Computed values

Calculations on PtRh (space group P4/mmm) with HSE06 yield a mean density of states in a window of roughly ±0.2 eV centred on EF of 1.251 states/eV per atom.
With r²SCAN, we obtain for rhombohedral Sc₂CuO (space group No. 160) a formation enthalpy of -1.5 eV per atom.
With PBEsol, we obtain for orthorhombic ordered Nb₀.₅Ta₁.₅Si (space group No. 42) (constrained to the HfTa₃Si₂ lattice) a mean density of states in a window of roughly ±0.2 eV centred on EF of 0.599 states/eV per atom and a bulk resistivity × MFP, directional mean of 18.57 10⁻¹⁶ Ω m².
Calculations on monoclinic Mo₂NbZrSiGe (space group No. 6) (superlattice, 1/1 stacking) with r2SCAN+D3(BJ)-ATM yield an average volume per atom of 16 Å³/atom.
Calculations on orthorhombic NbY₃O₇ (space group No. 63) with PBEsol (remark: doubtful) yield an electron effective mass m* of 1.97 m_e.
With HSE06, we obtain for monoclinic ordered W₀.₅Mo₀.₅Se₀.₂₅Te₁.₇₅ (space group No. 8) a calculated band gap of 1.2 eV.
With r²SCAN, we obtain for monoclinic NpScNa₂S₄ (space group No. 10) an abs(m_spin) on Np (SOC) of 3.40 Bohr magnetons and a net μ_spin (SOC) of 3.87 μB per formula unit.
With r2SCAN+D3(BJ)-ATM, we obtain for orthorhombic ordered Mg₀.₁₂₅Zn₀.₈₇₅Se₀.₁₂₅Te₀.₈₇₅ (space group No. 25) an orientationally averaged effective hole mass (harmonic average) of 0.254 m_e and an E_mix (ref. Mg₈SeTe₇ and Zn₈SeTe₇, both Pmm2) of -7.904 meV/atom.
With r2SCAN+rVV10 shifted to the HSE06 gap, we obtain for LiBiBr4 (space group C2/m) a real part of the refractive index at 589 nm with the electric field 41° off the a axis of 2.27, a refractive index nb at 589 nm of 2.33 and a refractive index at 589 nm at 12° to the c axis of 2.39.
Calculations on monoclinic Ti₇Be₄PbBa₇O₂₆ (space group No. 8) with at 0 K, r2SCAN yield a largest clamped electro-optic coefficient of 25.35 pm/V, a constant-strain EO figure of merit n³r in the most favorable direction of 269.9 pm/V and a highest ratio of constant-strain n³r to relative permittivity along the field of 9.38 pm/V.
Calculations on Ni(100) on Ni₃S₂(101̄1) with r2SCAN+rVV10 yield an ideal work of separation of 2.86 J/m², a shortest distance across the interface of 2.16 Å and a contact potential difference V_CPD of 0.264 eV.
Calculations on cubic Pd₆Y₂B (space group No. 225) with r²SCAN yield a 400–700 nm absorption cross section per volume of a sphere in water in the small-particle limit of 13 μm²/μm³ and a 700–1350 nm absorption cross section per volume of a sphere in water in the small-particle limit of 6.1 μm²/μm³.
Calculations on RbYHgS3 (space group Cmcm) with r2SCAN+rVV10 shifted to the HSE06 gap yield a refractive index in the long-wavelength limit of 2.28, an optical dielectric constant of 5.19, a refractive index at 589 nm of 2.41, a long-wavelength birefringence of 0.201, a birefringence at 589 nm of 0.244 and an Abbe no. of 13.
Calculations on orthorhombic ordered In₀.₂Ga₀.₈As₀.₄Sb₀.₆ (space group No. 44) ((001) biaxial strain, ε = +1%) with LDA yield an energy relative to the unstrained structure of 1.506 meV/atom and a mean in-plane stress (negative in compression) of 0.894 GPa.
With r²SCAN, we obtain for La2Pt7Al12 (space group P-6) a density of electronic states at εF of 0.24 per eV per atom.
Calculations on GeS monolayer contacted by V(110) with r2SCAN+rVV10 (remark: the sheet didn't stay whole) yield an unrelaxed separation energy per unit area of 5.226 J/m², a work function Φ of the contact of 4.932 eV and a vacuum level shift on adding the 2D layer of -0.340 eV.
With r²SCAN, we obtain for the orthorhombic NiTaB₂ (001) surface (space group No. 62) (NSP calculation) a work function of 4.9 eV.
With r2SCAN+rVV10, we obtain for tetragonal SnLa₂SrO (space group No. 123) a mean Bader charge on strontium atoms of 1.22 e, a mean Bader charge on lanthanum atoms of 1.18 e, a mean Bader charge on tin atoms of -2.08 e and a mean Bader charge on oxygen atoms of -1.49 e.
With r2SCAN+rVV10 with HSE06 band edges, we obtain for SiS₂(010) on top of K₂MgH₄(001) a valence band offset ΔEv (positive if lower in the substrate) of -2.62 eV and a conduction band offset ΔEc (positive if lower in the substrate) of -3.35 eV.
With r2SCAN+U, we obtain for monoclinic CoCu₂B₂O₆ (space group No. 14) an E_above_hull of 47 meV/atom and a density of 4.59 g/cc.
With r²SCAN, we obtain for monoclinic Rh₂Sr₂As (space group No. 15) an imaginary part of the interband dielectric function at 0.5 eV of 24, an imaginary part of the interband dielectric function at 0.75 eV of 32, an imaginary part of the interband dielectric function at 1 eV of 32, an imaginary part of the interband dielectric function at 1.25 eV of 24, an imaginary part of the interband dielectric function at 1.5 eV of 19 and an imaginary part of the interband dielectric function at 2 eV of 17.
Calculations on monoclinic AlNbZr (space group No. 8) (NSP calculation) with r²SCAN yield a formation enthalpy of -0.4 eV per atom.
Calculations on monoclinic Ir₆CoFe₅ (space group No. 12) with r²SCAN yield a cobalt electric field gradient (Vzz) of 2.31 ×10²¹ V/m², an absolute value of the nuclear quadrupole coupling constant of cobalt of 23.5 MHz and a highest Co NQR frequency of 5.02 MHz.
Calculations on orthorhombic Ba₅Si₂N₆ (space group No. 19) with r2SCAN + spin-orbit coupling yield an energy separation of the spin-split valence bands of 12 meV and a spin splitting ΔCB of 0.00 meV.